## Hf$_{6}$Hg$_{5}$C$_{5}$ (P$\bar{3}$m1)
r²SCAN results
cell volume: 274.6 Å³
number of atoms in the cell: 16
volume per atom: 17.16 Å³

## SiS$_{2}$ (P6$_{3}$/mmc)
PBE+D3(BJ) results
cell volume: 104.8 Å³
number of formula units Z: 2

## Lu$_{3}$Ga$_{3}$Cr$_{2}$O$_{12}$ (Ia$\bar{3}$d)
r2SCAN+U results
cell volume (Z = 8): 1805 Å³

## W$_{4}$SiTe$_{8}$ (F$\bar{4}$3m)
r2SCAN+rVV10 results
cell volume: 1280 Å³
number of formula units Z: 4

## Ta$_{3}$TiV$_{2}$Cu$_{2}$ (Pmm2)
r2SCAN+D3(BJ) results
cell volume (8 atoms): 119.7 Å³

## B$_{4}$C (Cm)
HSEsol results
cell volume: 212.7 Å³
number of formula units Z: 6

## CsTmCdTe3 (Cmcm)
revTPSS results
cell volume (24 atoms): 891.8 Å³

## SiO$_{2}$ (F$\bar{4}$3m)
r²SCAN results
cell volume: 1440 Å³
number of atoms in the cell: 60

## Fe$_{2}$Si (P$\bar{3}$m1)
CHGNet 0.3.0 (machine-learned potential) results
cell volume (6 atoms): 64.95 Å³

## Cd$_{3}$Hg$_{2}$Se$_{5}$ (R3m)
r²SCAN results
cell volume (hexagonal axes): 873.8 Å³
number of formula units Z: 3

## NaBaSbSe$_{3}$ (P2$_{1}$/c)
r2SCANh results
cell volume: 739.7 Å³
number of atoms in the cell: 24

## Li$_{2}$Sn$_{5}$ (P4/mbm)
GGA-PBEsol results
cell volume (14 atoms): 321.0 Å³
volume per atom: 22.93 Å³

## Al$_{3}$As$_{2}$Sb (I$\bar{4}$m2)
GGA-PBEsol results
remark: doubtful
cell volume: 299.4 Å³
number of atoms in the cell: 12

## In$_{4}$N$_{2}$PAs (Pmm2)
MACE-MPA-0 (machine-learned potential) results
cell volume (Z = 1): 169.1 Å³

## Re$_{3}$MoSe$_{2}$Te$_{6}$ (P3m1)
rVV10 results
cell volume (12 atoms): 305.7 Å³
volume per atom: 25.48 Å³

## chalcopyrite AgGaS$_{2}$ (I$\bar{4}$2d)
GGA-PBE results
cell volume (16 atoms): 357.4 Å³
volume per atom: 22.34 Å³

## NiO (P4$_{2}$/mmc)
SevenNet-0 (machine-learned potential) results
cell volume (Z = 2): 46.51 Å³

## Sr$_{4}$MgSb$_{3}$O$_{12}$ (Im$\bar{3}$m)
r²SCAN results
cell volume (40 atoms): 530.8 Å³

## Li2SrTa2O7 (I4/mmm)
MACE-MPA-0 (machine-learned potential) results
cell volume (Z = 2): 296.7 Å³

## BeGa$_{2}$SiN$_{4}$ (Pmn2$_{1}$)
r²SCAN results
cell volume: 156.8 Å³
number of formula units Z: 2
volume per atom: 9.800 Å³

## CuO (R$\bar{3}$c)
r2SCAN+U results
cell volume (hexagonal axes, Z = 18): 463.0 Å³
volume per atom: 12.86 Å³

## LaIO4 (Pc)
r2SCAN+D4 results
cell volume: 1105 Å³
number of atoms in the cell: 72

## Ir$_{2}$Cu (I4/mmm)
PET-OMAD-S (machine-learned potential) results
cell volume (6 atoms): 80.14 Å³
volume per atom: 13.36 Å³

## Ti$_{2}$O$_{3}$(OH)$_{2}$·2H$_{2}$O (C2/m)
r2SCAN+rVV10 results
cell volume: 267.0 Å³
number of formula units Z: 2

## TiTaCAl (R3m)
PET-MAD-S 1.6 (machine-learned potential) results
cell volume (hexagonal axes): 168.4 Å³
number of formula units Z: 3

## Ag$_{2}$ZnSnS$_{4}$ (I$\bar{4}$2m)
r2SCAN+rVV10 results
cell volume: 361.1 Å³
number of formula units Z: 2

## YSbV$_{2}$O$_{8}$ (I$\bar{4}$m2)
vdW-DF3-opt2 results
cell volume: 324.5 Å³
number of formula units Z: 2
volume per atom: 13.52 Å³

## In5AlN6 (Cm)
MACE-MPA-0 (machine-learned potential) results
cell volume (24 atoms): 361.9 Å³

## ZrAu$_{3}$ (Pmmn)
EAM (force field) results
remark: doubtful: it relaxed to a cell whose proportions differ from the given one's by over 8%
cell volume: 153.8 Å³
number of atoms in the cell: 8
volume per atom: 19.22 Å³

## Zr$_{2}$NbN$_{3}$ (P$\bar{3}$m1)
GGA-PBEsol results
cell volume (6 atoms): 67.92 Å³
volume per atom: 11.32 Å³

## KPt$_{2}$ (P6/mmm)
GGA-PBE results
cell volume (3 atoms): 82.74 Å³

## rock-salt PuP
LDA results
cell volume (8 atoms): 168.0 Å³